Computed values

## GaIr2LaSi (space group I4mm)
DFT (PBEsol) results
E_f: -0.92 eV atom⁻¹

## AlZn2Ca4 (space group R-3m)
DFT (PBEsol) results
E_f: -0.15 eV atom⁻¹

## AgSbS3 (space group Cmcm)
DFT (r2SCAN) results
E_f: -0.07 eV atom⁻¹

## Nb2CeRb3O8 (space group P-3m1)
r2SCAN+U results
E_f: -2.89 eV atom⁻¹

## Ga4Co4CaSr (space group P2/c), 2 + 2 superlattice
MACE-MPA-0 (machine-learned potential) results
E_f: -0.23 eV atom⁻¹

## Rb3PoF (space group Pm-3m)
DFT (r2SCAN) results
E_f: -1.86 eV atom⁻¹

## Al2PSb (space group R3m)
DFT (r2SCAN) results
E_f: -0.42 eV atom⁻¹

## RbKS (space group Pnma)
DFT (r2SCAN) results
E_f: -1.25 eV atom⁻¹

## SnCu4Te4 (space group I-42m)
DFT (PBEsol) results
E_f: 0.04 eV atom⁻¹

## GaHg2AgSe2S2 (space group Fmm2)
r2SCAN+D3(BJ) results
E_f: -0.42 eV atom⁻¹

## C13H13FN2OS (space group P-1)
r2SCAN+rVV10 results
E_f: -0.17 eV atom⁻¹

## OsRuRe6 (space group P-6m2)
DFT (r2SCAN) results
E_f: -0.06 eV atom⁻¹